Computed values

* SiGe [Pmma]: GFN1-xTB (tight binding) cell volume V (4 atoms) 92.40 Å³, volume per atom 23.10 Å³
* ZrSi3O8 [Cmmm]: rigid-ion Morse (force field) cell volume V (Z = 2) 226.1 Å³
* Ru2MoTi [P4/mmm]: GGA-PBE cell volume V (4 atoms) 59.20 Å³
* Cd2Ba [P6/mmm]: PET-OMAD-S (machine-learned potential) cell volume V 92.58 Å³, number of formula units Z 1
* tetragonal Ni2BaP4: GGA-PBEsol cell volume V (Z = 2) 240.1 Å³
* CuLa2BaS5 [I4/mcm]: r²SCAN cell volume V 859.7 Å³, number of atoms in the cell 36, volume per atom 23.88 Å³
* InS [Pm-3m]: GGA-PBE cell volume V (2 atoms) 42.57 Å³, volume per atom 21.29 Å³
* tetragonal perovskite RuSrO3 [I4/mcm]: GGA-PBE cell volume V (Z = 4) 248.7 Å³, volume per atom 12.43 Å³
* Zn12Co2IrRu [Fmm2]: GGA-PBEsol cell volume V 825.0 Å³, number of formula units Z 4, volume per atom 12.89 Å³
* Mn2O3 [Pbcn]: r²SCAN+U+rVV10 cell volume V 198.8 Å³, number of formula units Z 4
* SrIn [Pm-3m]: r²SCAN cell volume V (Z = 1) 66.84 Å³
* Al2InScN4 [P3m1]: DFT-LDA cell volume V 197.5 Å³, number of formula units Z 2